Simulation summary

Calculations on ordered MoSe0.5S1.5 in P3m1, No. 156 (evaluated at temperature T = 300 K) with r2SCAN+rVV10 yield a median velocity of phonons carrying heat along the best-conducting direction of 3.0 km/s and a median lifetime of phonons carrying heat along the best-conducting direction of 34 ps.